Simulation summary

1. In₂SnMoO₈ (Cmmm, no. 65): r2SCAN + SOC SOC-induced valence-band spin splitting 0.00 meV, valence-band spin-splitting coefficient α 0.00 eV Å, conduction-electron spin splitting 0.00 meV, conduction-band spin-splitting coefficient α 0.00 eV Å
2. Tl₂SnCl₅F (I4mm, no. 107): r2SCAN+rVV10 shifted to the HSE06 gap static refractive index n(0) 1.92, high-frequency dielectric constant ε_∞ 3.69, refractive index at 589 nm 1.97, Δn(λ → ∞) 0.001, birefringence at a wavelength of 589 nm 0.000, V_d 30
3. BAs, Be migration by the interstitial mechanism, zinc-blende, charge +2: hybrid DFT (HSE06) (remark: this method missed its lab check) energy barrier for migration in three dimensions 1.28 eV
4. TaO₂ (tantalum dioxide) (Pbca, no. 61): DFT (r2SCAN) vibrational free energy F_vib at T = 50 K 67 meV per atom, vibrational free energy F_vib at T = 100 K 66 meV per atom, vibrational free energy F_vib at T = 200 K 57 meV per atom, vibrational free energy F_vib at T = 298 K 41 meV per atom, vibrational free energy F_vib at T = 600 K -45 meV per atom, vibrational free energy F_vib at T = 1000 K -213 meV per atom
5. C₃H₈NaO₆P (P2₁/c, no. 14): r2SCAN+rVV10 CBM effective mass 5.90 m0
6. In₄SiC₄ (P6₃mc, no. 186): SevenNet-l3i5 (machine-learned potential) ΔH_f 0.76 eV per atom
7. C28H28CuN2O8 (P-1): r2SCAN+rVV10 ⟨V_Bader⟩(N) 12.2 Å^3, ⟨V_Bader⟩(H) 5.9 Å^3, ⟨V_Bader⟩(Cu) 9.7 Å^3, ⟨V_Bader⟩(C) 9.7 Å^3, ⟨V_Bader⟩(O) 15.7 Å^3
8. AgPtSbS₃ (P2₁2₁2₁, no. 19): r2SCAN+rVV10 ΔH_f -0.34 eV per atom
9. Fm-3m ZrO2(110) on R-3m B6As(10-11), fit 3: r2SCAN+rVV10 with HSE06 band edges VBM of the film relative to the substrate -2.05 eV, CBM of the film relative to the substrate -0.448 eV
10. Ge3Te2Se (C2/m): r2SCAN + SOC (remark: The undoped crystal's own electrons and holes change the coefficient by 10 μV/K or more up to 10¹⁸ per cm³ at 300 K, up to 10¹⁹ at 600 K and up to 10²⁰ at 900 K, and the second set's often at heavier doping and lower temperature too. Those values hang on the gap, and on giving electrons and holes the same relaxation time. r2SCAN usually makes a gap too narrow. HSE06 gives these bands a gap of 0.31 eV) thermopower S at 300 K (undoped, direction of third-highest electrical conductivity) 109 uV/K, thermopower S at 600 K (undoped, direction of third-highest electrical conductivity) 75 uV/K, thermopower S at 900 K (undoped, direction of third-highest electrical conductivity) 58 uV/K
11. F-43m CdSe(100) on P-4m2 InGaAs2(001) [zincblende (100)], fit 4: r2SCAN+rVV10 (remark: not checked against measurements) VBM of the film relative to the substrate -0.60 eV, CBM of the film relative to the substrate 0.08 eV
12. V12PdGe3 (Pmmm): DFT (r2SCAN) volume per atom 13.4 Å³/atom
13. Sn₂ClF₃ (P2₁3, no. 198): DFT (r2SCAN) second-order elastic constant C11 30.4 GPa, second-order elastic constant C12 16.4 GPa, second-order elastic constant C44 10.3 GPa
14. VAg₂ (Immm, no. 71): PBEsol+DMFT (remark: not the ground state) largest local d moment surviving at long times in the paramagnet 2.662 μ_B, max. instantaneous d moment 3.078 μ_B
15. CdF₂ (cadmium(II) fluoride) (Fm-3m, no. 225): DFT (r2SCAN) (remark: a coarse k-mesh leaves it low) optical dielectric constant 2.6 [experiment: electronic permittivity 2.4 (fluorite)]
16. NaSn₄Se₈ (R-3m, no. 166), start: PBEsol: G₀W₀@PBEsol G_0W_0(PBEsol) QP spectral weight Z at the Fermi energy 0.641, band narrowing at E_F from PBEsol to G0W0 -6 %, width of the occupied bands in PBEsol-based single-shot GW 5.78 eV
17. CoNiP (P4/nmm, no. 129), +3% biaxial strain in the (100) plane: MACE-MPA-0 (machine-learned potential) volume per atom 11.1 Å³/atom
18. β-antimony(III,V) oxide (C2/c, no. 15): r2SCAN shifted to the HSE06 gap energy at which direct absorption first reaches 1 per micrometre 4.00 eV, calculated optical absorption onset relative to E_g 0.49 eV, energy at which direct absorption first reaches 10 per micrometre 4.63 eV, coefficient of direct absorption for 589 nm light 0.00 per μm, ideal solar cell efficiency for a 0.5 μm thick absorber with direct absorption only 0.3 %
19. Hf₃Pd₃Al₂ (P6₃/mcm, no. 193): DFT (r2SCAN) absorption cross section per unit volume of a small sphere in water from 400 to 700 nm 15 μm²/μm³, absorption cross section per unit volume of a small sphere in water from 700 to 1350 nm 4.8 μm²/μm³
20. Nd3Ru4Ge13 (Pm-3n): DFT (r2SCAN) modulus of rigidity (G) 58.9 GPa, Young's modulus E 151 GPa, Poisson's ratio ν 0.28, theoretical density 7.87 g/cc, hydrostatic bulk modulus 117 GPa, universal elastic anisotropy index 0.00
21. Tl₄WO₅ (I4/m, no. 87): DFT (r2SCAN) CBM effective mass 0.93 m0
22. Ba₂Pt₃RuO₁₂ (R-3m, no. 166): DFT (r2SCAN) calculated band-gap energy 0.00 eV
23. Tl₂AgBrCl₃ (Amm2, no. 38): hybrid DFT (HSE06) calculated lowest direct bandgap 1.02 eV, calculated E_g^SOC 0.92 eV
24. Y₂V₃O₉ (P2₁, no. 4): r2SCAN+U shifted to the HSE06 gap static refractive index n(0) 2.45, high-frequency dielectric constant ε_∞ 6.02, refractive index at 589 nm 2.95, Δn(λ → ∞) 0.081, birefringence at a wavelength of 589 nm 0.140, energy at which direct absorption first reaches 1 per micrometre 2.11 eV
25. Sc₃SiS₂ (Immm, no. 71), -0.5% biaxial strain in the (001) plane: DFT (r2SCAN) longest S–neighbour distance in the first coordination sphere 2.662 angstrom, out-of-plane strain normal to (001) 0.301 %
26. LiBC (P63/mmc), neutral C vacancy, C-rich: DFT (r2SCAN) ΔE_f 4.37 eV
27. Ti(N3)Cl3 (P-1): r2SCAN+rVV10 shifted to the HSE06 gap energy at which direct absorption first reaches 1 per micrometre 3.62 eV, calculated optical absorption onset relative to E_g 0.06 eV, energy at which direct absorption first reaches 10 per micrometre 3.72 eV, coefficient of direct absorption for 589 nm light 0.00 per μm, ideal solar cell efficiency for a 0.5 μm thick absorber with direct absorption only 0.8 %
28. HgC₄N₂H₄Br₂ (C2/m, no. 12), neutral C vacancy (VC), 26-atom cell: PBEsol+SOC (remark: doubtful: the cell's symmetry or starting geometry may have kept it from a lower structure) cell spin magnetic moment 1.995 μ_B
29. Na₃BiMg₂O₆ (C2/m, no. 12): GW (G₀W₀@r2SCAN) calculated band-gap energy 4.51 eV
30. MgHgCd2Se4 (P2221), 2 + 2 superlattice: hybrid DFT (HSE06) calculated band-gap energy 1.43 eV
31. KCdZn₂(BO₃)₂F (P-31c, no. 163): r2SCAN shifted to the HSE06 gap ordinary index n_o at 589 nm (E ⊥ c) 1.70, refractive index along the c axis at 589 nm 1.62
32. film of trigonal InSiTe₃(0001) on orthorhombic Sr₂PdO₃(001): r2SCAN+rVV10 interface separation energy 0.42 J/m², shortest nearest-neighbor distance across the interface 3.47 angstrom, interface dipole potential 1.69 eV